Simulation summary

r2SCAN+U and HSE06 gives CaCr2P2O8 (space group No. 2) an εs of 9.

r2SCAN gives IrIn3Sn (space group C2/m) a wavelength at the reflectance minimum of 430 nm and a reflectance at the dip minimum of 55 %.

HSE06 predicts that BiSb2Te3 (space group No. 164) has a theoretical band gap Eg of 0.0 eV.

PBEsol+DMFT predicts that Zr3Ti3SiAs2 (space group P-62m) has a largest paramagnetic-state d-shell local moment at long times of 0.084 Bohr magnetons, a max. instantaneous d moment of 1.633 Bohr magnetons and a quasiparticle mass renormalisation of 1.098.

r2SCAN+rVV10 predicts that C12H9ClFNO3 (space group P-1) has a pressure coefficient of the band gap dE_g/dP of -94.4 meV/GPa, a theoretical change in band gap per unit volumetric strain of 1.22 eV, a theoretical derivative of the smallest direct gap with respect to ln V of 0.45 eV and a B of 12.9 GPa.

r2SCAN predicts that SnBa2S3F2 (space group No. 62) (T/K = 300) has an a-axis lattice thermal conductivity of 3.0 W m-1 K-1, a κph ∥ b of 2.4 W m-1 K-1 and a phonon thermal conductivity parallel to c of 2.0 W m-1 K-1.

r2SCAN gives AgCrHfSe4 (space group Imma) an elastic modulus c11 of 97.9 GPa, an elastic modulus c12 of 44.4 GPa, an elastic modulus c13 of 57.7 GPa, an elastic modulus c22 of 117 GPa, an elastic modulus c23 of 59.1 GPa and an elastic modulus c33 of 85.1 GPa.

r2SCAN+U predicts that UFr3F7 (space group No. 8) has an energy separation to the next valence band of the same spin of 0.09 eV.

r2SCAN+rVV10 predicts that RbSrBeCl5 (space group C2/c) has a convex hull distance ΔE_hull of 85 meV per atom, an E_coh of 3.93 eV atom⁻¹ and a mass density of 2.52 g/cm³.

r2SCAN gives SnZn2Au2 (space group No. 139) an unscreened Drude plasma frequency ħω_p of 6.95 eV, a smallest eigenvalue of the unscreened plasma frequency tensor of 5.12 eV, a lowest plasmon excitation energy of 10.39 eV, a plasmonic quality factor −ε1/ε2 at 633 nm of 0.97, a total solar absorptance of an opaque surface of 23 % and a luminous transmittance of a 10 nm thick film of 19 %.

r2SCAN predicts that Al4Ga5Mn4Si2 (space group No. 2) has an average volume per atom of 14 A^3/atom.

LDA gives a neutral sodium monovacancy in AlCa3Na3Sb4 (space group No. 186) (44 atoms per supercell) (remark: doubtful) a total spin magnetic moment of the cell of 0.000 Bohr magnetons and a max. atomic spin moment ms of 0.000 Bohr magnetons.

PBEsol gives β-CsSiH3 (remark: without LO-TO splitting) an ω_max(Γ) of 1877 cm^-1.

r2SCAN gives IrCs5O6 (space group No. 12) a Curie point temperature of 51 K, a mean-field critical temperature of 71 K, a Curie-Weiss temperature θCW of 71 K and a bandwidth of the spin-wave dispersion of 36 meV.

r2SCAN gives ScTi4N5 (space group Immm) a bulk modulus B0 of 277 GPa.

r2SCAN gives Y3MgC (space group No. 221) an E_form of -0.3 eV atom⁻¹.

HSE06 predicts that Y2SbTe (space group No. 123) has a lowest Γ-point phonon frequency excluding acoustic modes (imaginary reported as negative) of 55.93 cm^-1.

r2SCAN predicts that Hf3SiO8 (space group I-42m) has an average volume per atom of 11 A^3/atom.

r2SCAN+rVV10 predicts that SnSiZnOx glass (Sn:Si:Zn = 66:27:7) (remark: a learned potential made the glass; this method failed its lab check; its conductivities tend to be low) has a 600 K thermal conductivity by the Allen-Feldman (AF) method of 0.736 W m-1 K-1.

HSE06 predicts that PdLa2Si2 (space group No. 12) has a theoretical band gap Eg of 0.0 eV.

HSE06 gives H_i at the CoSi2(001)/Si0.5Ge0.5(001) interface (at a coverage of 1.62 × 10¹⁴ atoms cm⁻²) (remark: a nearly equal site gives another shift; the contact is strongly strained; an idealized interface; the same calculation in r2SCAN failed its lab check) an interstitial site energy in the bulk-like region of Si0.5Ge0.5, referenced to the main interfacial site of 1.19 eV, an energy of the interstitial configuration at the interface, measured from the primary interface site of 0.00 eV and an interstitial site energy in the bulk-like region of CoSi2, referenced to the main interfacial site of -0.28 eV.

r2SCAN+U predicts that Ba2Ni(BO3)2 (space group C2/m) (at 300 K) has a third-order force as a percentage of the second-order force for classical thermal displacements of 15, a four-phonon scattering as a percentage of all scattering of heat-carrying phonons of 16 and a coherences' conductivity κC as a percentage of total lattice thermal conductivity of 9.

PET-OMat-S (machine-learned potential) gives PbPt2Y (space group No. 194) (remark: without LO-TO splitting) an ω_max(Γ) of 141 cm^-1.

r2SCAN+rVV10 gives lead sulfide (100)/calcium chloride (010) a work of separation (WoS) of 0.349 J/m2, a shortest interatomic distance across the interface of 2.81 angstrom and an interface dipole (ID) of -1.71 eV.

r2SCAN gives NaTlCaO3 (space group P21/m) a hole effective mass at 10° from the normal to the bc plane of 0.99 m_e, a hole effective mass along b of 3.2 m_e and a hole effective mass at 10 degrees from the crystallographic c direction of 3.8 m_e.

r2SCAN gives InNdBaO4 (space group No. 14) (T/K = 300) a lattice thermal conductivity κL of 2.1 W m-1 K-1, a phonon thermal conductivity of the isotopically pure crystal of 2.1 W m-1 K-1, a lattice thermal conductivity κL for 100 nm grains of 1.6 W m-1 K-1, a lattice thermal diffusivity αL of 0.94 mm²/s, a volumetric heat capacity at constant volume of 2.21 MJ/(m³ K) and a heat-capacity-weighted anharmonic phonon linewidth as a percentage of frequency of 4.6.

r2SCAN gives SrSm2O4 (strontium samarium oxide) (space group No. 227) (remark: 4f moments left out) a total magnetic moment per atom of 0.0 Bohr magnetons per atom.

r2SCAN gives MoRbO2F3 (space group No. 74) an EFG tensor eigenvalue Vzz for Rb of 4.27 ×10²¹ V/m², a (Vxx − Vyy)/Vzz at the Rb site of 0.51, a Rb NQCC (absolute value) of 13.8 MHz, a frequency of the uppermost Rb NQR line of 7.17 MHz, an EFG tensor eigenvalue Vzz for Mo of -6.61 ×10²¹ V/m² and a (Vxx − Vyy)/Vzz at the Mo site of 0.30.

CAM-B3LYP predicts that chalcopyrite CuBSe2 (space group No. 122) (-4.5% strain along [001], no Poisson relaxation) has a theoretical band gap Eg of 5.0 eV.

HSE06 predicts that marcasite-type cobalt diarsenide has a theoretical band gap Eg of 0.0 eV. When CoAs2 (P21/c) is measured, the band gap is 0.35 eV (thermal gap, approximate).

r2SCAN with HSE06 band edges gives a lithium substitutional on calcium in HfCa6O8 (space group No. 225) (remark: further charges may be stable) a (0/-) acceptor level above the valence band of 1.15 eV and a (0/-) acceptor level below the conduction band of 4.70 eV.

HSE06 gives PaHg3S2Cl6 (space group No. 12) a theoretical direct gap Eg^dir of 1.06 eV.